First-principles data

* monoclinic C2I4O2Pt2 [C2/c, No. 15], -2.25% (001) biaxial strain: r²SCAN (remark: doubtful) hole effective mass mh* harmonically averaged over directions 2.311 m_e